## MnCo5MgO12 (P1)
r²SCAN+U+rVV10 results
quadrupole coupling size (Mn): 22.5 MHz
highest NQR line (Mn): 6.49 MHz